Compound, Space group, System, Theory, Remark, Result
monolayer MoTe2 on Zn(0001), -, -, r2SCAN+rVV10, -, ideal work of separation (unrelaxed) 0.486 J/m2; height of the monolayer above the substrate surface 3.323 angstrom; work function Φ of the contact 4.246 eV; sheet-induced vacuum level shift -0.072 eV
AgCrTeO6, Cc, at 300 K, r²SCAN, -, "a-axis lattice thermal conductivity 7.5 W/m-K; κ_L,b 7.1 W/m-K; κ_L,c 3.1 W/m-K"
monoclinic TiSnPt2Se8, Cm, "two-dimensional (2D) nanosheet, 1L", rVV10, -, formation enthalpy -0.4 eV atom⁻¹
Zn2InGaO5, R3m, -, r2SCANh, -, formation enthalpy -1.8 eV atom⁻¹
orthorhombic LaAu2Ge2, Fmmm, -, PBEsol+D3(BJ)-ATM, -, density of electronic states g(E) within roughly 0.4 eV on either side of the Fermi level 0.275 states/eV per atom
orthorhombic GeSe2, Fdd2, "Ge vacancy, 8a (0, 0, 0)", r2SCAN+rVV10 with HSE06 band edges, "further charges may be stable; From another starting structure this defect rearranged the whole cell, so a lower form exists, its energies are upper limits, and its levels may be wrong", unpaired-electron count n_unp at a net charge of +2 0.00; unpaired-electron count n_unp at a net charge of +1 1; unpaired-electron count n_unp at a net charge of 0 0.00; unpaired-electron count n_unp at a net charge of -2 0.00
monoclinic PdGeO4, C2/m, "Pd vacancy, in equilibrium with the host's decomposition products", r2SCAN+rVV10 with HSE06 band edges, -, "formation energy (charge -4, Fermi level at VBM) 15.92 eV"
trigonal SrY2S3, P-3m1, "P-3m1-ordered, unlike-pair fraction 33%", r2SCAN-L, -, calculated band-gap energy 0.0 eV
tetragonal Hf2TcB2, P4/mbm, -, r²SCAN, -, bulk modulus B_0 229 GPa
cubic V6AlAs, Pm-3, -, r²SCAN, -, elastic tensor component C11 290 GPa; elastic tensor component C12 134 GPa; elastic tensor component C44 56.2 GPa
orthorhombic HoFeC2, Amm2, -, r²SCAN, -, total magnetization excluding 4f moments 0.00 μB per formula unit
Ca2MgBiN, P4/mmm, -, r²SCAN, "metallic, and in good metals electrons carry most of the heat", Pugh's ductility index (B/G) 1.20; longitudinal sound velocity 5.15 km/s; transverse wave speed c_T 3.24 km/s; Debye velocity 3.56 km/s; T_D 383 K; κ_min 0.84 W/m-K